* TaNb2HfO8 [Pmmm]: r²SCAN volume of the unit cell 143.9 Å³, number of formula units Z 1